Compound  Symmetry  System  Functional  Remark  Result
Mn3V3Se8  R-3m  -  r²SCAN+SOC  -  vanadium orbital moment m_orb for S ∥ c -0.052 μ_B; orbital moment of V for a-axis magnetisation -0.045 μ_B
Ba2 Ga1 In3 Mg4  P4̄m2  neutral missing Mg atom (site 2 of 3), cell size N_atoms = 30  HISS  doubtful: the average over energy may be far from the value at the Fermi level itself, and can even change the other way  mean density of states in a window of roughly ±0.4 eV centred on E_F 0.450 states/eV per atom
Ag1 As1 Ga2 Te2  I4̄m2  -  PBEsol  -  average volume per atom 27.4 Å^3/atom
Mn1 O6 Po1 Sr1  P312  -  HSE06  -  calculated band-gap energy 3.10 eV